DFT results

[r²SCAN] Ti2IrAu in P4/mmm, 193Ir Mössbauer spectrum: Ir isomer shift relative to Ir metal = 1.41 mm/s
[r²SCAN] CsLaSe2 in R-3m: modulus of rigidity = 19 GPa, Young's modulus = 48 GPa
[r²SCAN] LaCu10Ag in Pmmm: bare plasma frequency ω_pl = 4.12 eV, square root of the mean-square Fermi velocity = 5.68 ×10⁵ m/s, ρλ = 17.2 ×10⁻¹⁶ Ω m², smallest intraband plasma frequency = 3.45 eV, maximum plasma frequency = 5.07 eV, product of bulk resistivity and mean free path (ρ_0λ) along the optimal axis = 12.2 ×10⁻¹⁶ Ω m²
[r²SCAN] BaRh2Sn2 in I4/mmm: Fermi-level DOS projected onto Ba 5d orbitals (per eV per Ba atom) = 0.27, Fermi-level DOS projected onto Rh 4d orbitals (per eV per Rh atom) = 0.32, Fermi-level DOS projected onto Sn 5s orbitals (per eV per Sn atom) = 0.032, Fermi-level DOS projected onto Sn 5p orbitals (per eV per Sn atom) = 0.28
[r2SCAN+rVV10] MnS6Ta2 in P-1, triclinic: principal component of the electric field gradient at the manganese site = 1.70 ×10²¹ V/m², η_Q(Mn) = 0.91, magnitude of C_Q(Mn) = 13.6 MHz, highest ν_NQR(Mn) = 3.65 MHz, principal component of the electric field gradient at the tantalum site = -8.67 ×10²¹ V/m², η_Q(Ta) = 0.84
[r2SCAN+SOC] NaZnP in P4/nmm, electrons: (S²σ/τ)_max at T = 300 K = 6.1 ×10¹⁰ W/(m K² s), (S²σ/τ)_max at T = 600 K = 15 ×10¹⁰ W/(m K² s), (S²σ/τ)_max at T = 900 K = 46 ×10¹⁰ W/(m K² s)
[HISS] BeSe2Zn in Pmn2_1, orthorhombic: calculated band gap E_g = 3.7 eV
[r²SCAN] LuO2ScYb6 in Fm-3m, cubic (remark: doubtful): min. optical phonon freq. at Γ (imag. as negative) = 44.25 cm⁻¹